DFT results

GGA-PBEsol gives MnCoPd3Ni3 (P-4m2, No. 115) (remark: another spin order may be lower) a magnetic moment per formula unit of 8.96 μB.

r²SCAN predicts that Ni2Hf7O12 (I-4m2, No. 119) has a magnetic moment per formula unit of 0.00 μB.

r²SCAN gives Mn3MoS6 (P-1, No. 2) a magnetic moment per formula unit of 0.00 μB.

r²SCAN gives La6Co2Sn (Immm, No. 71) a magnetic moment per formula unit of 0.00 μB.

GGA-PBE predicts that Pt2PdSi (Pnma, No. 62) has a magnetic moment per formula unit of 0.00 μB.

r²SCAN gives BaSr3Ni4F16 (Cm, No. 8) a magnetic moment per formula unit of 0.00 μB.

LAK gives rocksalt MnO (Fm-3m, No. 225) (remark: in its own antiferromagnetic order) a magnetic moment per formula unit of 0.00 μB.

r²SCAN+rVV10 gives FeSi-type RuSi (P213) a magnetic moment per formula unit of 0.00 μB.

r²SCAN+U predicts that ZnPtCrO3 (P3m1, No. 156) (remark: the magnetic order is undecided) has a magnetic moment per formula unit of 2.99 μB.

r²SCAN+rVV10 predicts that LiCu2SbS4 (I-4, No. 82) has a magnetic moment per formula unit of 0.00 μB.

r²SCAN+rVV10 gives Tl3SbSe3 (P213, No. 198) a magnetic moment per formula unit of 0.00 μB.

r²SCAN+rVV10 predicts that BaAg2SiSe4 (P3121) has a magnetic moment per formula unit of 0.00 μB.

r²SCAN gives Hf4Cd4InB6 (P3m1, No. 156) a magnetic moment per formula unit of 0.00 μB.

r²SCAN predicts that Sc2Rh6B (Fm-3m, No. 225) has a magnetic moment per formula unit of 0.00 μB.

r²SCAN gives SmNiGe (P4/nmm, No. 129) (remark: 4f moments left out) a magnetic moment per formula unit of 0.00 μB.

r²SCAN predicts that Lu7Nb8VC16 (P-1, No. 2) has a magnetic moment per formula unit of 0.00 μB.

r²SCAN gives daubréelite (FeCr2S4) a magnetic moment per formula unit of 2.00 μB.

PBE+U predicts that RbCrCl3 (C2/c, No. 15) has a magnetic moment per formula unit of 0.00 μB.

r²SCAN predicts that NiPtO3 (R3c, No. 161) has a magnetic moment per formula unit of 0.00 μB.

HSE gives RePt2SSe5 (P3m1, No. 156) (remark: another spin order may be lower) a magnetic moment per formula unit of 2.87 μB.

r²SCAN predicts that Y2Re3Ru (P63/mmc, No. 194) has a magnetic moment per formula unit of 0.00 μB.

r²SCAN0 predicts that USi3 (Pm-3m) (remark: in its own antiferromagnetic order) has a magnetic moment per formula unit of 0.00 μB.

optB86b-vdW predicts that Fe3MnB2 (Fmm2, No. 42) has a magnetic moment per formula unit of 6.64 μB.

r²SCAN+rVV10 gives Hg3Bi4Sb2 (P-1, No. 2) a magnetic moment per formula unit of 0.00 μB.

r²SCAN predicts that AgCd2 (Fm-3m, No. 225) has a magnetic moment per formula unit of 0.00 μB.

r²SCAN predicts that Ca5PN5 (Pbcm) has a magnetic moment per formula unit of 0.00 μB.

HSEsol gives RbInSnCl6 (Pna21, No. 33) a magnetic moment per formula unit of 0.00 μB.

r²SCANh gives Pd15Cu4Cd (P4/mmm, No. 123) a magnetic moment per formula unit of 4.56 μB.

r²SCAN+rVV10 predicts that Sn3SiS2F6 (P31m) has a magnetic moment per formula unit of 0.00 μB.

r²SCAN predicts that Pt5HgP (P4/mmm, No. 123) has a magnetic moment per formula unit of 0.00 μB.

r²SCAN predicts that KTlAg2S2 (P4/nmm, No. 129) has a magnetic moment per formula unit of 0.00 μB.

r²SCAN predicts that Tc3FeGa4 (P4/mmm) (remark: the magnetic order is undecided) has a magnetic moment per formula unit of 5.78 μB.